Calculated properties

MgSbF5 in P21/c / HSE06 / calculated Eg (direct) 5.60 eV